DFT results

r2SCAN+rVV10 predicts that PdTe₄ (P2/m, #10) has a unit cell volume (30 atoms) of 834.0 Å³.

DFT-PBE gives LuN (Fm3̄m, #225) a unit cell volume (8 atoms) of 106.1 Å³ and a volume per atom of 13.26 Å³.

DFT (r2SCAN) predicts that Cs2NaLuCl6 double perovskite (Fm-3m) has a unit cell volume of 1208 Å³, a number of atoms in the cell of 40 and a volume per atom of 30.19 Å³.

DFT (r2SCAN) predicts that Sc₂CoCuSn₂ (Pmc2₁, #26) has a unit cell volume of 225.7 Å³, a number of formula units Z of 2 and a volume per atom of 18.81 Å³.

DFT (r2SCAN) predicts that La₂Cu₃AlGe₄ (P4̄m2, #115) has a unit cell volume (10 atoms) of 185.9 Å³ and a volume per atom of 18.59 Å³.

EAM (force field) predicts that L11 NiCu (R3̄m, #166) has a unit cell volume (hexagonal axes, Z = 3) of 67.95 Å³.

DFT (r2SCAN) gives MnCrVSe₃ (Cc, #9) a unit cell volume of 457.9 Å³, a number of atoms in the cell of 24 and a volume per atom of 19.08 Å³.

MACE-MPA-0 (machine-learned potential) gives HfSi₂ (Immm, #71) (remark: doubtful: it relaxed to a cell whose proportions differ from the given one's by over 8%) a unit cell volume of 96.47 Å³ and a number of atoms in the cell of 6.

hybrid DFT (HSE06) gives BaCdZn₂ (R3m, #160) a unit cell volume (hexagonal axes) of 335.8 Å³ and a number of atoms in the cell of 12.

DFT (r2SCAN) predicts that CaNb₂O₆ (P2₁/c, #14) has a unit cell volume of 447.5 Å³ and a number of atoms in the cell of 36.

DFT (r2SCAN) predicts that Ba₂WPN₅ (P2₁/m, #11) has a unit cell volume (36 atoms) of 662.0 Å³ and a volume per atom of 18.39 Å³.

DFT-PBEsol predicts that sulvanite-type Cu₃TaTe₄ has a unit cell volume (8 atoms) of 201.0 Å³ and a volume per atom of 25.13 Å³.

DFT (r2SCAN) predicts that eta-Zr₄Pd₂O has a unit cell volume (112 atoms) of 1954 Å³ and a volume per atom of 17.45 Å³.

SevenNet-0 (machine-learned potential) predicts that HfTaGeO6 (Imm2) has a unit cell volume of 195.8 Å³ and a number of formula units Z of 2.

EAM (force field) gives Co4PtNiAl2 (Cmmm) a unit cell volume of 202.5 Å³, a number of formula units Z of 2 and a volume per atom of 12.66 Å³.

revTPSS gives cubic Tl₂O₃ a unit cell volume of 1211 Å³ and a number of formula units Z of 16.

vdW-DF3-opt1 predicts that Ti₃In (Pm3̄m, #221) has a unit cell volume of 69.67 Å³ and a number of formula units Z of 1.

BLYP+D3 gives Zn₄SnSiO₈ (P3m1, #156) a unit cell volume of 168.4 Å³ and a number of formula units Z of 1.

DFT (r2SCAN) gives Cu₂GeS₃ (Cmc2₁, #36) a unit cell volume (Z = 4) of 439.0 Å³.

DFT (r2SCAN) gives Ga₂Te₅ (I4/m, #87) a unit cell volume of 456.8 Å³, a number of atoms in the cell of 14 and a volume per atom of 32.63 Å³.

SevenNet-l3i5 (machine-learned potential) gives CaLaMg (I4mm, #107) a unit cell volume of 207.7 Å³, a number of formula units Z of 2 and a volume per atom of 34.62 Å³.

DFT (r2SCAN) gives CdAlGaSe3Te (P1) a unit cell volume of 195.1 Å³ and a number of formula units Z of 1.

DFT-PBE gives Mg2SnGeO6 (R3) a unit cell volume (hexagonal axes) of 326.2 Å³ and a number of formula units Z of 3.

SevenNet-l3i5 (machine-learned potential) predicts that EuPb₃ (P4/mmm, #123) has a unit cell volume (4 atoms) of 124.5 Å³ and a volume per atom of 31.11 Å³.

DFT-PBEsol gives Sc2B2N (R-3m) a unit cell volume (hexagonal axes, Z = 3) of 155.2 Å³.

MS2 gives B2 PdAl (Pm-3m) a unit cell volume (2 atoms) of 28.40 Å³.

DFT-PBEsol gives Mg₂Sc₂AlGaO₈ (Pm, #6) a unit cell volume of 154.0 Å³, a number of atoms in the cell of 14 and a volume per atom of 11.00 Å³.

rVV10 predicts that Ba₃GeS₅ (Pnma, #62) has a unit cell volume (Z = 4) of 1013 Å³ and a volume per atom of 28.14 Å³.

DFT (r2SCAN) gives U₃Fe₄Ge₄ (Immm, #71) a unit cell volume (Z = 2) of 388.7 Å³.

r2SCAN+rVV10 gives Sn2OS3 (I41/acd) a unit cell volume (Z = 16) of 2570 Å³.

MACE-MPA-0 (machine-learned potential) gives AlB₃As₄ (P4̄3m, #215) a unit cell volume (8 atoms) of 127.8 Å³.

PET-OMAD-S (machine-learned potential) predicts that Zn₄SnSiGe₂P₈ (Cm, #8) has a unit cell volume of 645.3 Å³ and a number of formula units Z of 2.